At the r2SCAN meta-GGA level, Mg2Au4Zn3 in C2/m shows a ⟨ε2^inter⟩ (800–2500 nm) of 44. At the r2SCAN meta-GGA level, LaRuAsF in P4/nmm shows a ⟨ε2^inter⟩ (800–2500 nm) of 6.5. At the r2SCAN meta-GGA level, TiRuPt in Amm2 shows a ⟨ε2^inter⟩ (800–2500 nm) of 40. At the r2SCAN meta-GGA level, BaLaAu10 in Pmmm shows a ⟨ε2^inter⟩ (800–2500 nm) of 27. At the r2SCAN meta-GGA level, LaMnRuGe2 in I-4m2 shows a ⟨ε2^inter⟩ (800–2500 nm) of 21. At the r2SCAN meta-GGA level, MgNiSi3 in Cmmm shows a ⟨ε2^inter⟩ (800–2500 nm) of 25. According to r2SCAN meta-GGA, Zr5AgGe3 in P63/mcm has a ⟨ε2^inter⟩ (800–2500 nm) of 34. At the r²SCAN+U level, Cu3MnO6 in Cmmm shows a ⟨ε2^inter⟩ (800–2500 nm) of 8.3. According to r2SCAN meta-GGA, NbV3Ga2C2 in P3m1 has a ⟨ε2^inter⟩ (800–2500 nm) of 26. At the r2SCAN meta-GGA level, Bi6VO12 in R-3 shows a ⟨ε2^inter⟩ (800–2500 nm) of 2.4. At the r²SCAN+rVV10 level, PuICl in P3m1 shows a ⟨ε2^inter⟩ (800–2500 nm) of 6.1. At the r2SCAN meta-GGA level, Sr2CuZn4Ge3 in P-4m2 shows a ⟨ε2^inter⟩ (800–2500 nm) of 18. At the r2SCAN meta-GGA level, Zr3Rh2IrAl3 in P-62m shows a ⟨ε2^inter⟩ (800–2500 nm) of 31. According to r2SCAN meta-GGA, Mn5As in Cmmm has a ⟨ε2^inter⟩ (800–2500 nm) of 30. At the r2SCAN meta-GGA level, Mg4RuPtGe2 in P-6m2 shows a ⟨ε2^inter⟩ (800–2500 nm) of 19. At the r2SCAN meta-GGA level, SmCuGa3 in I4mm shows a ⟨ε2^inter⟩ (800–2500 nm) of 38.